{"formula": "BiSc2IrO8", "sg": "Cmmm", "xc": "r²SCAN", "CV at 50 K [J/(mol K)]": 29, "CV at 100 K [J/(mol K)]": 85, "CV at 200 K [J/(mol K)]": 178, "CV at 298 K [J/(mol K)]": 228, "CV at 600 K [J/(mol K)]": 277, "CV at 1000 K [J/(mol K)]": 290}
{"formula": "sodium nitrite (NaNO2)", "sg": "Imm2", "xc": "r²SCAN", "CV at 50 K [J/(mol K)]": 19.2, "CV at 100 K [J/(mol K)]": 47.2, "CV at 200 K [J/(mol K)]": 66.8, "CV at 298 K [J/(mol K)]": 74.0, "CV at 600 K [J/(mol K)]": 87.2, "CV at 1000 K [J/(mol K)]": 94.0, "measured": "heat capacity 66.4 J/(mol K) (300 K)"}
{"formula": "CsRb2SiF7", "sg": "P4/mbm", "xc": "r²SCAN", "CV at 50 K [J/(mol K)]": 88, "CV at 100 K [J/(mol K)]": 141, "CV at 200 K [J/(mol K)]": 197, "CV at 298 K [J/(mol K)]": 228, "CV at 600 K [J/(mol K)]": 260, "CV at 1000 K [J/(mol K)]": 268}
{"formula": "NiCrO(PO4)", "sg": "C2/c", "xc": "r²SCAN+U", "CV at 50 K [J/(mol K)]": 11.2, "CV at 100 K [J/(mol K)]": 44.8, "CV at 200 K [J/(mol K)]": 100.0, "CV at 298 K [J/(mol K)]": 132.8, "CV at 600 K [J/(mol K)]": 174.4, "CV at 1000 K [J/(mol K)]": 189.6}